DFT results

Ga1 In1 N5 Sc3 (R3m, #160) | GGA-PBE | unit cell volume (hexagonal axes) 344.5 Å³ | number of formula units Z 3 | volume per atom 11.48 Å³
ZrTiS4 (I-4m2) | GGA-PBEsol | unit cell volume 252.9 Å³ | number of atoms in the cell 12
Co4 Ni1 Pt4 Rh5 (Pm, #6) | SevenNet-l3i5 (machine-learned potential) | unit cell volume 189.7 Å³ | number of formula units Z 1
Sr3CaAl4O10 (P1) | GGA-PBEsol | unit cell volume (18 atoms) 217.9 Å³ | volume per atom 12.11 Å³
Ag1 F6 Tl1 V1 (F-43m, #216) | PET-OMat-S (machine-learned potential) | unit cell volume 657.7 Å³ | number of atoms in the cell 36
Mg1 O3 Sn1 (Pnma, #62) | r²SCAN | unit cell volume 219.4 Å³ | number of formula units Z 4
N1 O1 Sn2 Ti6 (C2/m, #12) | r²SCAN | unit cell volume 295.0 Å³ | number of formula units Z 2
Ba2 Ca1 Te3 (P-3m1, #164) | SCAN+rVV10 | unit cell volume 236.4 Å³ | number of atoms in the cell 6
Al1 Ga3 Se8 (P1, #1) | rVV10 | unit cell volume 317.2 Å³ | number of formula units Z 1
As1 Ca1 F1 Zn1 (P4/nmm, #129) | r²SCAN | unit cell volume 138.5 Å³ | number of formula units Z 2
Ag1 Au1 Pd1 Sn1 (Pm, #6) | GGA-PBEsol | unit cell volume (8 atoms) 138.7 Å³ | volume per atom 17.34 Å³
Al2 Be1 C2 (R-3m, #166) | r²SCAN | unit cell volume (hexagonal axes) 302.7 Å³ | number of atoms in the cell 30
Al1 Ga3 O6 (R3, #146) | TPSS | unit cell volume (hexagonal axes, 30 atoms) 286.6 Å³
Al1 Nb5 Ru7 Ti1 (Amm2, #38) | GGA-PBE | unit cell volume 433.3 Å³ | number of atoms in the cell 28 | volume per atom 15.48 Å³
Ni9 Ta2 W1 (I4/mmm, #139) | r²SCAN | unit cell volume (24 atoms) 284.6 Å³ | volume per atom 11.86 Å³
Dy3 Ni6 Si2 (Im-3m, #229) | r²SCAN | unit cell volume (44 atoms) 658.2 Å³
Au9 Nb2 V1 (P-3m1, #164) | GGA-PBEsol | unit cell volume (Z = 1) 206.5 Å³ | volume per atom 17.21 Å³
Li2SnH6 (P42/mnm) | r²SCAN | unit cell volume 177.8 Å³ | number of formula units Z 2 | volume per atom 9.880 Å³
Be2AlRh3 (P-3m1) | DFT-LDA | unit cell volume (6 atoms) 66.93 Å³
Hf1 Mn1 Pt1 Ti1 (P4mm, #99) | HSE03 | unit cell volume 62.51 Å³ | number of formula units Z 1
Cs1 Pd6 S2 (P-3, #147) | r²SCAN | unit cell volume 197.7 Å³ | number of atoms in the cell 9
Cr3Si-type V3Pt | WC | unit cell volume (Z = 2) 108.7 Å³
As3 Nb1 Rh3 Ti2 (Imm2, #44) | r²SCAN | unit cell volume (Z = 2) 307.3 Å³
TiV2C3 (I4/mmm) | r²SCAN | unit cell volume (Z = 2) 111.5 Å³